Simulation summary

r²SCAN run on Ni14SiP (space group P4/mmm) finished: net magnetization = 0.52 T, spin polarization ratio at the Fermi level = -75 %
r2SCAN+rVV10 run on C4H16ClN8NpO6 (space group C2/c) finished: net magnetization = 0.068 T
r2SCAN+rVV10 run on Cs2LiPa2Se6 (space group C2/m) finished: net magnetization = 0.031 T
r²SCAN run on Ni15GaAl4 (space group P4/mmm) finished: net magnetization = 0.24 T, spin polarization ratio at the Fermi level = -60 %
r2SCAN+rVV10 run on C14H28Cu2O20 (space group P-1) finished: net magnetization = 0.044 T
r²SCAN run on CoRh2Pt3 (space group P21/m) finished: net magnetization = 0.66 T, spin polarization ratio at the Fermi level = -3 %
r2SCAN+U run on MnV2SbO8 (space group Cmmm) finished: net magnetization = 0.56 T
r²SCAN run on Sr4N2F5 (space group Immm) finished: net magnetization = 0.061 T, spin polarization ratio at the Fermi level = -100 %
r²SCAN run on Ti6VNi5 (space group P2/m) finished: net magnetization = 0.038 T, spin polarization ratio at the Fermi level = 39 %
r²SCAN run on Cr5Se6 (space group P-31c) finished: net magnetization = 0.96 T, spin polarization ratio at the Fermi level = 100 %
r2SCAN+U run on Y3MoO7 (space group C2221) finished: net magnetization = 0.081 T
r²SCAN run on Ni6CuZn2 (space group C2/m) finished: net magnetization = 0.22 T, spin polarization ratio at the Fermi level = -54 %
r2SCAN+U run on Ca3Cu3(PO4)4 (space group P21/c) finished: net magnetization = 0.037 T
r2SCAN+rVV10 run on Tl2Np2TiS6 (space group C2/m) finished: net magnetization = 0.32 T, spin polarization ratio at the Fermi level = 100 %
r²SCAN run on Ca2CoNi2As3 (space group Immm) finished: net magnetization = 0.058 T, spin polarization ratio at the Fermi level = 1 %
r²SCAN run on Pd9Ag2Au (space group P4/mmm) finished: net magnetization = 0.074 T, spin polarization ratio at the Fermi level = -14 %
r2SCAN+U run on CaFeO3 (space group R-3c) finished: net magnetization = 0.87 T, spin polarization ratio at the Fermi level = 100 %
r2SCAN+U run on Tl2NpBr2Cl4 (space group C2/m) finished: net magnetization = 0.12 T
r²SCAN run on NiRh2Pt9 (space group P4/mmm) finished: net magnetization = 0.45 T, spin polarization ratio at the Fermi level = -25 %
r²SCAN run on PbMn4S8 (space group R-3m) finished: net magnetization = 0.57 T, spin polarization ratio at the Fermi level = 100 %
r²SCAN run on LaNiPt4 (space group P6/mmm) finished: net magnetization = 0.054 T, spin polarization ratio at the Fermi level = 5 %
r²SCAN run on Ni2RhIr3 (space group C2/c) finished: net magnetization = 0.086 T, spin polarization ratio at the Fermi level = -7 %
r²SCAN run on NaLiIrCl6 (space group P-31c) finished: net magnetization = 0.057 T, spin polarization ratio at the Fermi level = -100 %
r2SCAN+U run on TlPu2F8 (space group C2/m) finished: net magnetization = 0.61 T, spin polarization ratio at the Fermi level = 100 %
r2SCAN+rVV10 run on Sr6P2NS (space group P21/c) finished: net magnetization = 0.041 T, spin polarization ratio at the Fermi level = 91 %
r2SCAN+rVV10 run on Rb2Eu2BiSb (space group P4mm) finished: net magnetization = 0.62 T
r²SCAN run on CrTiVTe4 (space group Cm) finished: net magnetization = 0.46 T, spin polarization ratio at the Fermi level = 99 %
r²SCAN run on LiSrAmTeO6 (space group Pc) finished: net magnetization = 0.56 T
r2SCAN+U run on BaFePoO6 (space group C2) finished: net magnetization = 0.33 T
r2SCAN+U run on Mg2NiNb2O8 (space group C2/c) finished: net magnetization = 0.16 T
r²SCAN run on EuLuGe4N7 (space group P63mc) finished: net magnetization = 0.48 T, spin polarization ratio at the Fermi level = 85 %
r²SCAN run on Hf4Ni15Ga (space group P4/mmm) finished: net magnetization = 0.012 T, spin polarization ratio at the Fermi level = -61 %